r²SCAN run on CsAcTiO4 (P21/m) finished: effective mass of electrons = 0.60 m₀
r²SCAN run on CdZrN2 (P3m1), on the lattice of ZnZrN2 finished: effective mass of electrons = 0.43 m₀
r²SCAN+rVV10 run on Ag2CuPdCl6 (P1, No. 1) finished: effective mass of electrons = 6.50 m₀
r²SCAN run on Ag2CdGeCl6 (R3, No. 146) finished: effective mass of electrons = 0.85 m₀
r²SCAN run on Li2ReCl6 (Pnnm) finished: effective mass of electrons = 12.00 m₀
MS2 run on double perovskite Ca3WO6, uniaxial ε_[100] = +2.4%, ε_⊥ = 0 finished: effective mass of electrons = 1.13 m₀
LDA run on Pb5Sn2Te7 (Immm) (remark: doubtful) finished: effective mass of electrons = 0.12 m₀
r²SCAN run on Sr3C3H2 (Cmcm) finished: effective mass of electrons = 0.62 m₀
r²SCAN run on RbMnAtO6 (P312) finished: effective mass of electrons = 1.60 m₀
r²SCAN run on LiLaO2 (P21/c, No. 14) finished: effective mass of electrons = 2.00 m₀
rev-vdW-DF2 run on SeS (P1, No. 1), at a pressure of 1.5 GPa (remark: doubtful: it relaxed to a cell whose proportions differ from the given one's by over 8%) finished: effective mass of electrons = 0.20 m₀
GGA-PBEsol run on ordered PbHg3Se2Te1.5S0.5 (Fmm2, No. 42), keeping the Pb2Cd6Se4Te3S lattice (remark: doubtful) finished: effective mass of electrons = 0.20 m₀